DFT results

cubic ZnS (111)A deposited on rhombohedral SbI3 (0001) was studied in r2SCAN+rVV10, where its d_min (film–substrate) equals 2.32 angstrom.

Within r2SCAN+rVV10, cubic BaO (100) deposited on cubic BP (100) is found to have a d_min (film–substrate) of 1.35 angstrom and an interface dipole Δ of -3.40 eV.

hexagonal TaB2 (0001) deposited on orthorhombic BiVO4 (010) was studied in r2SCAN+rVV10, where its d_min (film–substrate) equals 2.00 angstrom and its interface dipole Δ equals 0.01 eV.

Within r2SCAN+rVV10, P2/c Lu2WO6(100) on I-42d ZnGeP2(100) is found to have a d_min (film–substrate) of 1.64 angstrom.

cubic CoSi2 (111) deposited on orthorhombic Ag2GeS3 (010) was studied in r2SCAN+rVV10, where its d_min (film–substrate) equals 2.19 angstrom and its interface dipole Δ equals 0.39 eV.

cubic Pt (110) deposited on trigonal Si3N4 (10-10) was studied in r2SCAN+rVV10, where its d_min (film–substrate) equals 2.07 angstrom and its interface dipole Δ equals -0.888 eV.

tetragonal NbP (001) deposited on tetragonal Hf5Te4 (110) was studied in r2SCAN+rVV10, where its d_min (film–substrate) equals 2.67 angstrom.

orthorhombic CaAg (010) deposited on cubic Mg2Ge (111) was studied in r2SCAN+rVV10, where its d_min (film–substrate) equals 2.85 angstrom and its interface dipole Δ equals 0.138 eV.

hexagonal Ru (0001) deposited on cubic ZrO2 (111) was studied in r2SCAN+rVV10, where its d_min (film–substrate) equals 2.17 angstrom and its interface dipole Δ equals 0.82 eV.

Within r2SCAN+rVV10, hexagonal Tc (10-11) deposited on orthorhombic Cu3PSe4 (010) is found to have a d_min (film–substrate) of 2.33 angstrom and an interface dipole Δ of -0.02 eV.

cubic LiF (100) deposited on cubic Ge (100) was studied in r2SCAN+rVV10, where its closest approach of atoms across the junction equals 2.67 angstrom and its interface dipole Δ equals -1.17 eV.

I41md NbAs(001) on P213 RuSi(100) was studied in r2SCAN+rVV10, where its d_min (film–substrate) equals 2.54 angstrom.

Within r2SCAN+rVV10, hexagonal YSi2 (10-10) deposited on orthorhombic PbCl2 (100) is found to have a d_min (film–substrate) of 2.79 angstrom and an interface dipole Δ of -0.20 eV.

Within r2SCAN+rVV10, SiO2 (110) (I-42d) deposited on hexagonal ZnS (0001)A [4H polytype] is found to have a d_min (film–substrate) of 1.84 angstrom.